Computed values

monoclinic CuGaTeS (Cc, No. 9) by strained cells' levels (r2SCAN, without spin-orbit coupling) -> hole deformation potential Ξh 2.1 eV
hexagonal Sr3(BO3)As (P63/mmc, No. 194) by strained cells' levels (r2SCAN, without spin-orbit coupling) -> hole deformation potential Ξh 2.6 eV